Simulation summary

| Formula | Symmetry | Method | Remark | Enthalpy of mixing ΔH_mix from the P3̄ end members TiAs₂O₆F₂ and TiAs₂O₆Cl₂ [meV atom⁻¹] |
|---|---|---|---|---|
| TiAs₂O₆ClF | P3 | HSE06+D3 | doubtful: the cell and its end members may not have kept one structure | 2.441 |